At the r2SCAN meta-GGA level, Nb3B4Se (P-6m2) shows a computed energy band gap of 0.00 eV. At the HSE06 hybrid DFT level, Li2PbPuBr8 (P-1, #2) shows a computed energy band gap of 1.44 eV. At the r2SCAN meta-GGA level, Ag2PbSiS4 (I222, #23) shows a computed energy band gap of 0.86 eV. When Ag2PbSiS4 (orthorhombic) is measured, the band gap is 1.87 eV. According to HSEsol, Sc2ZnAl (P4/mmm, #123) (ε_biax = +1% in the (110) plane) has a computed energy band gap of 0.00 eV. At the HSE06 hybrid DFT level, AlSiSe (R-3m, #166) shows a computed energy band gap of 1.75 eV. According to r2SCAN meta-GGA, CaRu2GaC (Cmcm, #63) has a computed energy band gap of 0.00 eV. According to r2SCAN meta-GGA, Mg3Si6P8 (P4332, #212) has a computed energy band gap of 2.23 eV. At the HSE06 hybrid DFT level, LiBa3IrO6 (C2/c, #15) shows a computed energy band gap of 1.65 eV.